DFT results

orthorhombic In4S3 (space group #58), temperature: 300
functional: r2SCAN
isotope-pure κph at T = 300 K, averaged over directions (BTE, r2SCAN): 0.69 W/m·K
four-phonon contribution to the total scattering rate of heat-carrying phonons at 300 K (BTE, r2SCAN): 19.3 %
phonon mean free path at 50% cumulative lattice thermal conductivity at 300 K (BTE, r2SCAN): 8.2 nm